Simulation summary

compound  space group  system  lab value  method  remark  result
BaIrIn2  Cmcm, #63  -  -  revTPSS  -  DOS near EF (about ±0.2 eV) 0.523 states/eV per atom
LiMgLa2Ru2Si4  C222, #21  (001)-plane biaxial strain: -1.5%  -  HSE06 hybrid DFT  -  DOS near EF (about ±0.2 eV) 0.522 states/eV per atom; strain energy per atom 4.889 meV atom⁻¹; direction-averaged in-plane stress σip (positive for tension) -2.915 GPa
Zn3Al  R-3m  (11-20) surface, 8.4 Å film  -  DFT (PBEsol)  -  DOS near EF (about ±0.2 eV) 0.297 states/eV per atom
SnCoGe  F-43m  -  -  r2SCAN+rVV10  -  DOS near EF (about ±0.2 eV) 0.492 states/eV per atom
Ru5IrNi3  P31m, #157  -  -  r2SCAN meta-GGA  doubtful: two programs disagree under PBEsol  DOS near EF (about ±0.2 eV) 1.353 states/eV per atom
(11-20)-oriented BaSrPtGe surface  R3m, #160  slab thickness = 8.8 Å  -  HSE06 hybrid DFT  -  DOS near EF (about ±0.2 eV) 0.695 states/eV per atom
(100)-oriented AgIn8 surface  I4/mmm, #139  slab thickness = 4.9 Å  -  r2SCAN meta-GGA  doubtful  DOS near EF (about ±0.2 eV) 0.725 states/eV per atom
Nb4O5  I4/m, #87  -  -  DFT (PBEsol)  -  DOS near EF (about ±0.2 eV) 0.317 states/eV per atom
TiAu2Cu  P4mm  -  -  r2SCAN meta-GGA  -  DOS near EF (about ±0.2 eV) 0.565 states/eV per atom; average electron speed at the Fermi level 3.580 10⁵ m/s; degree of spin polarisation around EF 25.53 %; largest local spin magnetic moment μ_spin 0.780 μB; free-carrier plasma energy averaged over all directions 4.131 eV; ħω_p,ab 4.136 eV
Pt2Te  P63/mmc  -  -  r2SCAN-L  -  DOS near EF (about ±0.2 eV) 0.510 states/eV per atom
AlB2  P6/mmm, #191  -  -  r2SCAN meta-GGA  -  DOS near EF (about ±0.2 eV) 0.116 states/eV per atom
Mg3Pt2Cu  P4/mmm, #123  -  -  DFT (PBEsol)  -  DOS near EF (about ±0.2 eV) 0.262 states/eV per atom; free-carrier plasma energy averaged over all directions 6.445 eV; ħω_p,ab 6.199 eV; intraband plasma energy for polarisation parallel to the c axis 6.913 eV; ρ0λ averaged over transport directions 11.91 10⁻¹⁶ Ω m²; resistivity–mean free path product in the basal plane 12.57 10⁻¹⁶ Ω m²
NaPtTl2F6  I4/mmm  -  -  r2SCAN meta-GGA  -  DOS near EF (about ±0.2 eV) 0.511 states/eV per atom
Rb4Al5In  Imm2  +1% biaxial strain in the (001) plane  -  PBEsol+D3  -  DOS near EF (about ±0.2 eV) 0.093 states/eV per atom
Sc2Rh4CdAl  P4/mmm, #123  lattice parameters set to Sc2Rh4TlAl values  -  HSE06 hybrid DFT  -  DOS near EF (about ±0.2 eV) 0.253 states/eV per atom
Zn2SnMg2Se5  I4mm  -  -  r2SCAN meta-GGA  -  DOS near EF (about ±0.2 eV) 0.150 states/eV per atom
Au2SnBi  -  (001) surface slab, film thickness ca. 8 Å, Miller–Bravais indices {10-10} in the hexagonal parent, Sb substitution at the outermost Bi positions  -  HSE06 hybrid DFT  -  DOS near EF (about ±0.2 eV) 0.331 states/eV per atom
CoPd2In2  P3m1, #156  -  -  WC  -  DOS near EF (about ±0.2 eV) 0.854 states/eV per atom; degree of spin polarisation around EF -46.02 %; largest local spin magnetic moment μ_spin 1.294 μB
IrRh3  Pm-3m, #221  -  -  HSE12s  -  DOS near EF (about ±0.2 eV) 0.765 states/eV per atom; average electron speed at the Fermi level 7.645 10⁵ m/s
Hf5Mo2  I4/mmm, #139  -  -  DFT (PBEsol)  -  DOS near EF (about ±0.2 eV) 1.158 states/eV per atom
L12-ordered CrPt3  -  +1.5% equibiaxial strain in (001), other strain components zero  unstrained CrPt3 (Pm-3m): ordered moment = 2.22 μB (for Cr, 300 K, ordered alloy)  DFT (PBEsol)  -  DOS near EF (about ±0.2 eV) 1.250 states/eV per atom; degree of spin polarisation around EF 57.87 %; largest local spin magnetic moment μ_spin 2.744 μB; strain energy per atom 11.54 meV atom⁻¹; direction-averaged in-plane stress σip (positive for tension) 8.094 GPa
TiCoCuAl  Pmmm  -  -  DFT (PBEsol)  -  DOS near EF (about ±0.2 eV) 0.781 states/eV per atom; average electron speed at the Fermi level 3.300 10⁵ m/s; polycrystalline shear modulus in the Voigt-Reuss-Hill approximation 67.75 GPa; VRH Young's modulus 179.1 GPa; ν_VRH 0.321; polycrystalline longitudinal elastic wave velocity vl 6.309 km s⁻¹
Ca2Pt2CoNiP4  C222, #21  -  -  r2SCAN meta-GGA  -  DOS near EF (about ±0.2 eV) 0.398 states/eV per atom; degree of spin polarisation around EF -13.90 %; largest local spin magnetic moment μ_spin 1.481 μB
V6MoFe  P4/mmm, #123  (001)-plane biaxial strain: +2.4%  -  v2-sregTM  -  DOS near EF (about ±0.2 eV) 1.064 states/eV per atom